Calculated properties

SevenNet-l3i5 (machine-learned potential) run on SrZn5Bi4 (P-3m1) finished: cell volume (10 atoms) = 279.6 Å³
LDA run on ZrMoSe3Te (P3m1) finished: cell volume (6 atoms) = 132.0 Å³